First-principles data

## AuSn$_5$Se$_4$(001) (space group I4/mmm)
the study of adsorption in HSE06+D4 (starting from r2SCAN+rVV10's structures) results
ΔE$_{ads}$(CO) at the HSE06-D4 level: -0.18 eV